| formula | space group | system | method | result |
|---|---|---|---|---|
| tetragonal ZnBAlS4 | I-4 | - | PET-OMAD-S (machine-learned potential) | wavenumber of the lowest-lying optical phonon at the Brillouin zone centre (negative if imaginary) 117.5 cm^-1; directionally averaged lattice thermal conductivity κL at 300 K 11.38 W/m·K; phonon thermal conductivity κph in the plane normal to c at 300 K 10.19 W/m·K; lattice thermal conductivity κL along c at 300 K 13.77 W/m·K; isotopically pure lattice thermal conductivity κ_pure at 300 K, averaged over x, y and z 11.65 W/m·K |
| trigonal Al3In3NP5 | P3m1 | uniaxial strain ∥ [1-100]: +1.5%, transverse dimensions constant | DFT-PBEsol | wavenumber of the lowest-lying optical phonon at the Brillouin zone centre (negative if imaginary) 37.41 cm^-1 |
| rhombohedral Mg2Ge3S3Se2 | R-3m | - | DFT-r2SCAN | wavenumber of the lowest-lying optical phonon at the Brillouin zone centre (negative if imaginary) -71.77 cm^-1 |
| orthorhombic Ru3WTa | Cmcm | - | DFT-r2SCAN | wavenumber of the lowest-lying optical phonon at the Brillouin zone centre (negative if imaginary) -62.86 cm^-1 |
| orthorhombic CuCa2O3 | Immm | - | DFT-PBEsol | wavenumber of the lowest-lying optical phonon at the Brillouin zone centre (negative if imaginary) 162.4 cm^-1 |
| Zn5STe4 | R3m | - | DFT-r2SCAN | wavenumber of the lowest-lying optical phonon at the Brillouin zone centre (negative if imaginary) 32.00 cm^-1; directionally averaged lattice thermal conductivity κL at 300 K 5.905 W/m·K; phonon thermal conductivity κph in the plane normal to c at 300 K 6.121 W/m·K; isotopically pure lattice thermal conductivity κ_pure at 300 K, averaged over x, y and z 6.015 W/m·K |
| rhombohedral Tl2PbSe2O8 | R-3m | - | DFT-PBEsol | wavenumber of the lowest-lying optical phonon at the Brillouin zone centre (negative if imaginary) -41.24 cm^-1; ⟨ε∞⟩ 4.301; n_avg (long-wavelength limit, mean over directions) 2.074; refractive index difference ne − no 0.011 |
| hexagonal WZrTiN3 | P-6 | - | MACE-MPA-0 (machine-learned potential) | wavenumber of the lowest-lying optical phonon at the Brillouin zone centre (negative if imaginary) 121.5 cm^-1 |
| L12 Fe3Ge | - | -0.8% equibiaxial strain in (001) | DFT-HSE06 | wavenumber of the lowest-lying optical phonon at the Brillouin zone centre (negative if imaginary) 192.2 cm^-1 |
| monoclinic TlAgRb2I4 | P2/m | at the lattice parameters of Rb2KTlI4 | DFT-r2SCAN | wavenumber of the lowest-lying optical phonon at the Brillouin zone centre (negative if imaginary) -37.05 cm^-1 |
| rhombohedral Sb4Se3 | R-3m | at a pressure of 2 GPa | r²SCAN+D3(BJ) | wavenumber of the lowest-lying optical phonon at the Brillouin zone centre (negative if imaginary) 34.65 cm^-1 |
| rhombohedral Ga4InP3Sb2 | R3m | - | DFT-r2SCAN | wavenumber of the lowest-lying optical phonon at the Brillouin zone centre (negative if imaginary) 39.37 cm^-1 |